Computed values

We ran r²SCAN on LiPt(SO4)2 (space group C2/m) and found that its magnetic moment per formula unit is 0.00 μB.
We ran HSE on LiGaAl2O2N2 (space group Pmc21) and found that its magnetic moment per formula unit is 0.00 μB.
When Zr5CSb3 (space group P63/mcm) is calculated with GGA-PBEsol, the magnetic moment per formula unit is 0.00 μB.
When SrCu2GeSe4 (space group Ama2) is calculated with r²SCAN+rVV10, the magnetic moment per formula unit is 0.00 μB.
We ran LDA on Fe2AsCl (space group P4mm) (remark: another spin order may be lower) and found that its magnetic moment per formula unit is 4.70 μB.
We ran r²SCAN+rVV10 on Y2VTe5 (space group P-1) (remark: the magnetic order is undecided) and found that its magnetic moment per formula unit is 2.03 μB.
We ran r²SCAN on cubic Sr2Si (space group Fm-3m) and found that its magnetic moment per formula unit is 0.00 μB.
We ran r²SCAN on Mn3Ni3Sn2 (space group Pm) (remark: another spin order may be lower) and found that its magnetic moment per formula unit is 4.80 μB.
When Ta3W2NiSi3 (space group Amm2) is calculated with GGA-PBE, the magnetic moment per formula unit is 0.00 μB.
When BiCrO3 (space group Pnma) is calculated with r²SCAN, the magnetic moment per formula unit is 0.00 μB.
We ran HSE06+D3 on AsTeBr (space group R3m) and found that its magnetic moment per formula unit is 0.00 μB.
We ran LDA on WVSe2Te2 (space group P3m1) (remark: another spin order may be lower) and found that its magnetic moment per formula unit is 0.68 μB.
When KHg (space group P-1) is calculated with r²SCAN, the magnetic moment per formula unit is 0.00 μB.
We ran HSE on CsNa3S10 (space group P21/c) and found that its magnetic moment per formula unit is 0.00 μB.
When AgFe6VO12 (space group P-1) is calculated with PBE+U, the magnetic moment per formula unit is 0.00 μB.
We ran HSE06+D3 on YMg2Se2I3 (space group C2/m) and found that its magnetic moment per formula unit is 0.00 μB.
We ran vdW-DF2 on RhAg2 (space group I4/mmm) (remark: another spin order may be lower) and found that its magnetic moment per formula unit is 0.66 μB.
When Heusler NbCo2Al is calculated with HSEsol, the magnetic moment per formula unit is 2.0 μB.
When MnIr5Al6 (space group Cmmm) is calculated with r²SCAN, the magnetic moment per formula unit is 0.00 μB.
When CsBiHf2O6 (space group Pmc21) is calculated with GGA-PBEsol, the magnetic moment per formula unit is 0.00 μB.
We ran GGA-PBE on BaPd5 (space group P6/mmm) and found that its magnetic moment per formula unit is 0.00 μB.
We ran HSEsol on SmBi2O4Cl (space group P4/mmm) (remark: other calculations of this phase find no net moment) and found that its magnetic moment per formula unit is 5.00 μB.
When VI2 (space group Fd-3m) is calculated with r²SCAN, the magnetic moment per formula unit is 3.0 μB.
We ran GGA-PBEsol on NaCrF6 (space group Fm-3m) (remark: another spin order may be lower) and found that its magnetic moment per formula unit is 1.00 μB.